Calculated properties

| crystal | symmetry | functional | remark | result |
|---|---|---|---|---|
| hexagonal Zr6PtSb2 | P-62m, no. 189 | LAK | - | unit cell volume 205.3 Å³; number of formula units Z 1; volume per atom 22.81 Å³ |
| tetragonal CaAl2Sb | P4/mmm, no. 123 | HSE06 hybrid DFT | - | unit cell volume (4 atoms) 91.20 Å³; volume per atom 22.80 Å³ |
| tetragonal TiWN | P4/nmm, no. 129 | r2SCAN meta-GGA | - | unit cell volume 71.54 Å³; number of atoms in the cell 6; volume per atom 11.92 Å³ |
| Ca3PtZn2 | Pnma | r2SCAN meta-GGA | - | unit cell volume 620.6 Å³; number of formula units Z 4 |
| LiFeAs | Pnma | r2SCAN meta-GGA | - | unit cell volume 181.9 Å³; number of atoms in the cell 12; volume per atom 15.16 Å³ |
| monoclinic MoGaO3 | P2_1/m, no. 11 | HSE12s | not the ground state | unit cell volume (Z = 2) 125.8 Å³ |
| MgCu4Sn-type GdMgNi4 | - | r2SCAN meta-GGA | - | unit cell volume 337.9 Å³; number of atoms in the cell 24 |
| Li2SnS3 | C2/m | DFT (PBE) | - | unit cell volume (24 atoms) 446.9 Å³; volume per atom 18.62 Å³ |
| Co | Im-3m | optB86b-vdW | - | unit cell volume 21.44 Å³; number of atoms in the cell 2 |
| tetragonal lanthanum orthoniobate | I4_1/a, no. 88 | DFT (PBE) | - | unit cell volume (24 atoms) 345.6 Å³; volume per atom 14.40 Å³ |
| Sr3Ag7Sb4 | C2/m | r2SCAN meta-GGA | - | unit cell volume 682.4 Å³; number of atoms in the cell 28 |
| tetragonal RbAuI2 | I-42d, no. 122 | DFT (PBE) | - | unit cell volume (Z = 8) 2051 Å³; volume per atom 64.08 Å³ |
| monoclinic CON2S2 | P2_1/m, no. 11 | r2SCAN+D4 | - | unit cell volume (12 atoms) 191.9 Å³ |
| tetragonal ScAlGa | I4/mmm, no. 139 | DFT (PBEsol) | - | unit cell volume (Z = 4) 214.8 Å³ |
| LaAgAuGa2 | P4/nmm | r2SCAN meta-GGA | - | unit cell volume (10 atoms) 210.2 Å³ |
| triclinic Sn2SSe3 | P-1, no. 2 | rev-vdW-DF2 | - | unit cell volume 321.4 Å³; number of atoms in the cell 12 |